[r2SCAN+rVV10] Y3SbTe2 (#71): plasma frequency for light polarized along a = 4.68 eV, b-axis plasma energy ħω_p = 5.07 eV, plasma frequency ω_p along c = 4.32 eV, maximum directional plasma frequency ω_p,max = 5.07 eV
[r²SCAN] intermetallic Hf5MnFe4 (#123): minimum Hf–Fe interatomic distance = 2.70 Å, minimum Hf–Mn interatomic distance = 2.81 Å
[r2SCAN+rVV10] C26H24N2O10S2Zn (P-1): electron DOS mass m_de = 11 mₑ, effective DOS N_c (T = 300 K) = 9.5e+20 cm⁻³, E_CB2 − E_CB1 = 0.09 eV, hole effective mass m_p* = 6.9 mₑ, hole density-of-states effective mass = 5.4 mₑ, effective valence band density of states (300 K) = 3.2e+20 cm⁻³
[r²SCAN] Na2K2PoTe (#99), 1:1 superlattice: formation energy from the elements = -1.14 eV per atom
[r2SCAN+U] bismuth iron oxide (Bi25FeO40) (#195): E(lowest collinear) − E(spin spiral) = 0.0 meV per magnetic atom, angular deviation δθ from collinearity for the nearest twisted spin pair in the magnetic spiral = 0.00 degrees, turn angle per unit length of the magnetic spiral = 0 ° per nm
[r2SCAN+rVV10] Ba3SnP3 (P21/c), self-trapped hole (remark: no self-trapped carrier was found): trapping energy E_trap = 0.00 eV
[r2SCAN+rVV10] Cs3PaPu2Se6 (C2/m): volume = 33.8 Å^3/atom
[r2SCAN with spin–orbit coupling] Al2Si4O12 (#2), p-type conduction (remark: The holes are so heavy that they may hop rather than move in bands, which the calculation assumes): highest power factor normalised by the relaxation time at 300 K = 0.31 ×10¹⁰ W/(m K² s), highest power factor normalised by the relaxation time at 600 K = 0.16 ×10¹⁰ W/(m K² s), highest power factor normalised by the relaxation time at 900 K = 0.11 ×10¹⁰ W/(m K² s)
[r2SCAN+rVV10] tetragonal InGaP2(001) [zincblende (100)]/orthorhombic AgCuS(110), coincidence cell 2: work of separation = 1.26 J m⁻², minimum atom–atom distance between film and substrate = 2.32 Å, interface dipole Δ = -0.0629 eV
[HSE] YPdP (P63/mmc) (remark: without LO-TO splitting): highest-frequency Γ mode without LO–TO splitting = 307 cm^-1
[r²SCAN] europium copper phosphide (EuCu4P3) (#123): reflectance at 450 nm = 43 %, reflectance at 550 nm = 34 %, reflectance at 633 nm = 34 %, reflectance at 650 nm = 34 %
[r2SCAN with HSE06 band edges] copper cadmium gallium sulfide (CuCdGaS3) (#8), Tm_{Cd} defect, defect formation energy minimized over growth conditions: formation energy (E_F = E_g/2) = 1.26 eV